Q: What does PET-OMat-S (machine-learned potential) give for Fe3Ge2Zn [P6/mmm, hexagonal]?
A: The unit cell volume is 87.44 Å³ and the number of atoms in the cell is 6.

Q: What does DFT-PBEsol give for Hf2MoPd [P4/mmm, tetragonal]?
A: The cell volume (Z = 1) is 70.56 Å³.

Task: estimate the r²SCAN+rVV10 result for K2Ta3Ru8In2Sn5 [P4/mmm].
Answer: unit-cell volume (20 atoms) 369.2 Å³

Task: estimate the DFT-PBEsol result for GeSi3 [R3m, rhombohedral].
Answer: cell volume V (hexagonal axes) 247.4 Å³ and number of atoms in the cell 12

Q: What does DFT-r2SCAN give for Hf2Te [C2/m, monoclinic]?
A: The cell volume V is 577.2 Å³, the number of formula units Z is 8 and the volume per atom is 24.05 Å³.

Q: What does DFT-PBEsol give for CdIn2SnO6 [P-6m2]?
A: The volume of the conventional unit cell is 138.0 Å³, the number of formula units Z is 1 and the volume per atom is 13.80 Å³.

Q: What does DFT-HSE06 give for Au5Sn [P2/m, monoclinic] (remark: doubtful)?
A: The cell volume V is 110.6 Å³ and the number of formula units Z is 1.

Q: What does DFT-r2SCAN give for MgLaNi2Ga2 [P-3m1]?
A: The volume of the conventional unit cell is 108.1 Å³ and the number of formula units Z is 1.

Task: estimate the r²SCAN+D3 result for BaSn5 [P6/mmm, hexagonal].
Answer: unit cell volume 178.0 Å³ and number of formula units Z 1

Task: estimate the DFT-PBEsol result for zirconium carbide [I4/mmm, tetragonal].
Answer: cell volume 50.97 Å³ and number of atoms in the cell 4

Q: What does AM05 give for tetra-auricupride (AuCu)?
A: The cell volume V is 28.33 Å³, the number of atoms in the cell is 2 and the volume per atom is 14.17 Å³.

Task: estimate the DFT-r2SCAN result for sodium [Im-3m, cubic].
Answer: unit cell volume 75.32 Å³ and number of atoms in the cell 2